First-principles data

## Li2Sc2ThZr4N8 (space group P-3m1)
r2SCAN meta-GGA results
unit cell volume (Z = 1): 202.5 Å³
volume per atom: 11.91 Å³

## AgMgAlO3 (space group R3m)
r2SCAN meta-GGA results
unit cell volume (hexagonal axes): 194.0 Å³
number of formula units Z: 3

## Mg4Ga3Al (space group I4/mcm)
r2SCAN meta-GGA results
unit cell volume: 603.2 Å³
number of atoms in the cell: 32
volume per atom: 18.85 Å³

## Zn4SSe2Te (space group Cm)
BLYP results
unit cell volume: 409.0 Å³
number of formula units Z: 2

## Eu3Y(PO4)4 (space group Cm)
r2SCAN meta-GGA results
unit cell volume (Z = 2): 599.0 Å³
volume per atom: 12.48 Å³

## CuAuAgSn (space group F-43m)
DFT (PBEsol) results
unit cell volume: 273.8 Å³
number of formula units Z: 4
volume per atom: 17.11 Å³

## AgGaTe2 (silver gallium telluride) (space group I-42d)
SevenNet-l3i5 (machine-learned potential) results
unit cell volume: 507.8 Å³
number of atoms in the cell: 16

## NiPt3Co4 (space group C222)
DFT (PBEsol) results
unit cell volume: 197.7 Å³
number of atoms in the cell: 16
volume per atom: 12.36 Å³

## AcMg4In2 (space group R-3m)
r2SCAN meta-GGA results
unit cell volume (hexagonal axes, 21 atoms): 554.4 Å³

## Sc3InO (space group Pm-3m)
r2SCAN meta-GGA results
unit cell volume: 87.15 Å³
number of atoms in the cell: 5

## Sn4Pb (space group I4/m)
HSE06 hybrid DFT results
unit cell volume (Z = 2): 280.2 Å³
volume per atom: 28.02 Å³

## Sn (tin) (space group I-43m)
r2SCAN+rVV10 results
unit cell volume: 1756 Å³
number of atoms in the cell: 46